Simulation summary

r²SCAN gives NpRh3Zn2 (P-3m1) a states at Fermi level with spin-orbit coupling of 0.73 per eV per atom. r²SCAN gives Au₂AgCuSc₄ (R-3m) a states at Fermi level with spin-orbit coupling of 0.58 per eV per atom. r2SCAN+rVV10 predicts that Bi₄As₃Se (Pm) has a states at Fermi level with spin-orbit coupling of 0.33 per eV per atom. r²SCAN gives Pt₃RhTi (C2/m) a states at Fermi level with spin-orbit coupling of 0.86 per eV per atom and a cohesive energy with spin-orbit coupling of 5.73 eV/atom. r²SCAN gives HgAc₂IO₈ (C2/m) a states at Fermi level with spin-orbit coupling of 0.38 per eV per atom. r²SCAN predicts that MnFeIrSi (F-43m) has a states at Fermi level with spin-orbit coupling of 0.43 per eV per atom and a cohesive energy with spin-orbit coupling of 5.12 eV/atom. r²SCAN predicts that SnAu₆Cu₂ (C2/m) has a states at Fermi level with spin-orbit coupling of 0.30 per eV per atom. r²SCAN predicts that Sn₃Au₈Sr₂Ba (C2/m) has a states at Fermi level with spin-orbit coupling of 0.38 per eV per atom.